r2SCAN+U gives GaSnMoO$_6$ [#102] an electron density-of-states effective mass of 3.9 m_e, an effective density of states in the conduction band at 300 K of 2e+20 cm⁻³, a separation between the lowest conduction band and the next one of the same spin of 0.33 eV, a hole mass of 2.8 m_e, a hole density-of-states effective mass of 5.9 m_e and a N$_V$ (300 K) of 3.6e+20 cm⁻³.
r2SCAN+U predicts that KGeWO$_5$ [#15] has an electron density-of-states effective mass of 2.7 m_e, an effective density of states in the conduction band at 300 K of 1.1e+20 cm⁻³, a separation between the lowest conduction band and the next one of the same spin of 0.06 eV, a hole mass of 6.2 m_e, a hole density-of-states effective mass of 8.2 m_e and a N$_V$ (300 K) of 5.9e+20 cm⁻³.
r2SCAN+U predicts that MnGaF$_5$·2H$_2$O [#74] has an electron density-of-states effective mass of 0.54 m_e, an effective density of states in the conduction band at 300 K of 9.9e+18 cm⁻³, a separation between the lowest conduction band and the next one of the same spin of 1.82 eV, a hole density-of-states effective mass of 32 m_e, a N$_V$ (300 K) of 4.6e+21 cm⁻³ and an energy offset ΔE to the next same-spin valence band of 0.18 eV.
r2SCAN+rVV10 predicts that ordered Cs$_{0.75}$Rb$_{0.25}$Br [#65] has an electron density-of-states effective mass of 0.38 m_e, an effective density of states in the conduction band at 300 K of 5.9e+18 cm⁻³, an energy of the next conduction band above the lowest one of 0.53 eV, a hole mass of 2.7 m_e, a hole density-of-states effective mass of 14 m_e and a N$_V$ (300 K) of 1.3e+21 cm⁻³.
r2SCAN meta-GGA predicts that CsTlMo2O8 [P-3m1] has an electron density-of-states effective mass of 15 m_e, an effective density of states in the conduction band at 300 K of 1.5e+21 cm⁻³, an energy of the next conduction band above the lowest one of 1.16 eV, a hole mass of 4.9 m_e, a hole density-of-states effective mass of 16 m_e and a N$_V$ (300 K) of 1.6e+21 cm⁻³.
r2SCAN meta-GGA predicts that Cs$_2$SnAs$_2$O$_6$ [#164] has an electron density-of-states effective mass of 0.96 m_e, an effective density of states in the conduction band at 300 K of 2.4e+19 cm⁻³, an energy of the next conduction band above the lowest one of 1.80 eV, a hole mass of 2.7 m_e, a hole density-of-states effective mass of 6.9 m_e and a N$_V$ (300 K) of 4.5e+20 cm⁻³.
r2SCAN+U predicts that CaMnSnO4 [Imma] has an electron density-of-states effective mass of 0.38 m_e, an effective density of states in the conduction band at 300 K of 5.9e+18 cm⁻³, a separation between the lowest conduction band and the next one of the same spin of 1.93 eV, a hole mass of 4.0 m_e, a hole density-of-states effective mass of 6.7 m_e and a N$_V$ (300 K) of 4.4e+20 cm⁻³.
r2SCAN+rVV10 gives Cs$_2$GaBr$_5$ [#107] an electron density-of-states effective mass of 0.53 m_e, an effective density of states in the conduction band at 300 K of 9.8e+18 cm⁻³, an energy of the next conduction band above the lowest one of 1.92 eV, a hole mass of 2.2 m_e, a hole density-of-states effective mass of 3.3 m_e and a N$_V$ (300 K) of 1.5e+20 cm⁻³.
r2SCAN+rVV10 predicts that Ca$_2$LaAgTe$_4$ [#10] has an electron density-of-states effective mass of 0.80 m_e, an effective density of states in the conduction band at 300 K of 1.8e+19 cm⁻³, an energy of the next conduction band above the lowest one of 1.31 eV, a hole mass of 0.76 m_e, a hole density-of-states effective mass of 1.5 m_e and a N$_V$ (300 K) of 4.8e+19 cm⁻³.
r2SCAN+rVV10 gives C$_{20}$H$_{32}$Cl$_9$In$_3$P$_4$ [#1] an electron density-of-states effective mass of 4.5 m_e, an effective density of states in the conduction band at 300 K of 2.4e+20 cm⁻³, an energy of the next conduction band above the lowest one of 0.12 eV, a hole mass of 4.2 m_e, a hole density-of-states effective mass of 3.9 m_e and a N$_V$ (300 K) of 2e+20 cm⁻³.
r2SCAN+rVV10 gives CuF$_2$·2H$_2$O [#12] an electron density-of-states effective mass of 21 m_e, an effective density of states in the conduction band at 300 K of 2.4e+21 cm⁻³, a separation between the lowest conduction band and the next one of the same spin of 2.74 eV, a hole mass of 18 m_e, a hole density-of-states effective mass of 15 m_e and a N$_V$ (300 K) of 1.5e+21 cm⁻³.
r2SCAN+rVV10 predicts that Tl$_2$BiPuS$_4$ [#10] has an electron density-of-states effective mass of 0.45 m_e, an effective density of states in the conduction band at 300 K of 7.5e+18 cm⁻³, a separation between the lowest conduction band and the next one of the same spin of 0.27 eV, a hole density-of-states effective mass of 24 m_e, a N$_V$ (300 K) of 3e+21 cm⁻³ and an energy offset ΔE to the next same-spin valence band of 0.00 eV.
r2SCAN+U gives orthorhombic gallium iron oxide an electron density-of-states effective mass of 7.7 m_e, an effective density of states in the conduction band at 300 K of 5.4e+20 cm⁻³, a separation between the lowest conduction band and the next one of the same spin of 0.00 eV, a separation between E$_c$↑ and E$_c$↓ of 0.18 eV, a hole mass of 4.8 m_e and a hole density-of-states effective mass of 2.6 m_e.
r2SCAN+U+rVV10 gives Tl$_3$Mn$_2$Br$_2$Cl$_5$ [#139] an electron density-of-states effective mass of 1.7 m_e, an effective density of states in the conduction band at 300 K of 5.7e+19 cm⁻³, a separation between the lowest conduction band and the next one of the same spin of 0.00 eV, a hole mass of 7.5 m_e, a hole density-of-states effective mass of 14 m_e and a N$_V$ (300 K) of 1.3e+21 cm⁻³.
r2SCAN meta-GGA gives Cs2SrV2O7 [C2/c] an electron density-of-states effective mass of 6.2 m_e, an effective density of states in the conduction band at 300 K of 3.8e+20 cm⁻³, an energy of the next conduction band above the lowest one of 0.00 eV, a hole mass of 8.9 m_e, a hole density-of-states effective mass of 9.9 m_e and a N$_V$ (300 K) of 7.8e+20 cm⁻³.
r2SCAN meta-GGA predicts that RbCu$_2$(SO$_4$)$_2$(OH)·H$_2$O [#8] has an electron density-of-states effective mass of 24 m_e, an effective density of states in the conduction band at 300 K of 2.9e+21 cm⁻³, a separation between the lowest conduction band and the next one of the same spin of 3.35 eV, a hole mass of 8.1 m_e, a hole density-of-states effective mass of 7.5 m_e and a N$_V$ (300 K) of 5.2e+20 cm⁻³.
r2SCAN meta-GGA predicts that Mg$_2$Al$_4$Si$_5$O$_{18}$ [#1] has an electron density-of-states effective mass of 0.51 m_e, an effective density of states in the conduction band at 300 K of 9.1e+18 cm⁻³, an energy of the next conduction band above the lowest one of 1.69 eV, a hole mass of 5.6 m_e, a hole density-of-states effective mass of 6.5 m_e and a N$_V$ (300 K) of 4.1e+20 cm⁻³.
r2SCAN+rVV10 gives Ca$_3$PbPo$_4$ [#47] an electron density-of-states effective mass of 0.61 m_e, an effective density of states in the conduction band at 300 K of 1.2e+19 cm⁻³, an energy of the next conduction band above the lowest one of 0.58 eV, a hole mass of 0.17 m_e, a hole density-of-states effective mass of 0.63 m_e and a N$_V$ (300 K) of 1.2e+19 cm⁻³.
r2SCAN+rVV10 predicts that CsGeBrF$_2$ [#11] has an electron density-of-states effective mass of 4.3 m_e, an effective density of states in the conduction band at 300 K of 2.2e+20 cm⁻³, an energy of the next conduction band above the lowest one of 0.00 eV, a hole mass of 1.5 m_e, a hole density-of-states effective mass of 6.6 m_e and a N$_V$ (300 K) of 4.2e+20 cm⁻³.
r2SCAN+U gives Ca2MoO4F [C2/m] an electron density-of-states effective mass of 21 m_e, an effective density of states in the conduction band at 300 K of 2.4e+21 cm⁻³, a separation between the lowest conduction band and the next one of the same spin of 0.19 eV, a hole mass of 4.1 m_e, a hole density-of-states effective mass of 9.4 m_e and a N$_V$ (300 K) of 7.3e+20 cm⁻³.
r2SCAN+U+rVV10 predicts that Rb$_3$Mn$_2$GeCl$_9$ [#164] has an electron density-of-states effective mass of 0.59 m_e, an effective density of states in the conduction band at 300 K of 1.1e+19 cm⁻³, a separation between the lowest conduction band and the next one of the same spin of 0.56 eV, a hole mass of 1.3 m_e, a hole density-of-states effective mass of 2.2 m_e and a N$_V$ (300 K) of 8.2e+19 cm⁻³.
r2SCAN+rVV10 predicts that C$_2$H$_6$N$_{10}$ [#2] has an electron density-of-states effective mass of 10 m_e, an effective density of states in the conduction band at 300 K of 7.9e+20 cm⁻³, an energy of the next conduction band above the lowest one of 0.01 eV, a hole mass of 11 m_e, a hole density-of-states effective mass of 13 m_e and a N$_V$ (300 K) of 1.2e+21 cm⁻³.
r2SCAN+rVV10 predicts that RbNdTe4 [P4/nbm, #125] has an electron density-of-states effective mass of 2.3 m_e, an effective density of states in the conduction band at 300 K of 8.5e+19 cm⁻³, an energy of the next conduction band above the lowest one of 0.21 eV, a hole mass of 0.40 m_e, a hole density-of-states effective mass of 0.86 m_e and a N$_V$ (300 K) of 2e+19 cm⁻³.
r2SCAN meta-GGA gives SrCaB$_2$O$_5$ [#61] an electron density-of-states effective mass of 0.53 m_e, an effective density of states in the conduction band at 300 K of 9.8e+18 cm⁻³, an energy of the next conduction band above the lowest one of 0.62 eV, a hole mass of 5.1 m_e, a hole density-of-states effective mass of 5.1 m_e and a N$_V$ (300 K) of 2.9e+20 cm⁻³.
r2SCAN meta-GGA predicts that ordered CaSe$_{0.5}$S$_{0.5}$ [#123] has an electron density-of-states effective mass of 0.94 m_e, an effective density of states in the conduction band at 300 K of 2.3e+19 cm⁻³, an energy of the next conduction band above the lowest one of 0.00 eV, a hole mass of 0.81 m_e, a hole density-of-states effective mass of 1.4 m_e and a N$_V$ (300 K) of 4.3e+19 cm⁻³.
r2SCAN+rVV10 gives CsNdHgSe$_3$ [#63] an electron density-of-states effective mass of 0.28 m_e, an effective density of states in the conduction band at 300 K of 3.8e+18 cm⁻³, an energy of the next conduction band above the lowest one of 0.77 eV, a hole mass of 0.76 m_e, a hole density-of-states effective mass of 1.1 m_e and a N$_V$ (300 K) of 2.8e+19 cm⁻³.
r2SCAN+rVV10 gives Cs3Ho2TmSe6 [C2/m, #12] an electron density-of-states effective mass of 1.1 m_e, an effective density of states in the conduction band at 300 K of 3e+19 cm⁻³, an energy of the next conduction band above the lowest one of 0.52 eV, a hole mass of 0.75 m_e, a hole density-of-states effective mass of 1.5 m_e and a N$_V$ (300 K) of 4.5e+19 cm⁻³.
r2SCAN meta-GGA gives calcium zinc arsenate hydroxide (CaZn(AsO$_4$)(OH)) [#19] an electron density-of-states effective mass of 0.43 m_e, an effective density of states in the conduction band at 300 K of 7e+18 cm⁻³, an energy of the next conduction band above the lowest one of 1.34 eV, a hole mass of 2.9 m_e, a hole density-of-states effective mass of 5.8 m_e and a N$_V$ (300 K) of 3.5e+20 cm⁻³.
r2SCAN meta-GGA gives caesium sulfamate (CsNH$_2$SO$_3$) [#62] an electron density-of-states effective mass of 0.52 m_e, an effective density of states in the conduction band at 300 K of 9.4e+18 cm⁻³, an energy of the next conduction band above the lowest one of 1.20 eV, a hole mass of 39 m_e, a hole density-of-states effective mass of 29 m_e and a N$_V$ (300 K) of 3.8e+21 cm⁻³.
r2SCAN meta-GGA gives RbHg$_2$GaF$_8$ [#2] an electron density-of-states effective mass of 0.59 m_e, an effective density of states in the conduction band at 300 K of 1.1e+19 cm⁻³, an energy of the next conduction band above the lowest one of 2.22 eV, a hole mass of 3.3 m_e, a hole density-of-states effective mass of 9.1 m_e and a N$_V$ (300 K) of 6.9e+20 cm⁻³.
r2SCAN meta-GGA gives Rb3LaAc2O6 [C2/m] an electron density-of-states effective mass of 0.69 m_e, an effective density of states in the conduction band at 300 K of 1.4e+19 cm⁻³, an energy of the next conduction band above the lowest one of 0.75 eV, a hole mass of 1.6 m_e, a hole density-of-states effective mass of 4.4 m_e and a N$_V$ (300 K) of 2.3e+20 cm⁻³.
r2SCAN meta-GGA gives Mg$_3$CrN$_3$ [#194] an electron density-of-states effective mass of 3.3 m_e, an effective density of states in the conduction band at 300 K of 1.5e+20 cm⁻³, a separation between the lowest conduction band and the next one of the same spin of 0.59 eV, a hole mass of 7.9 m_e, a hole density-of-states effective mass of 13 m_e and a N$_V$ (300 K) of 1.2e+21 cm⁻³.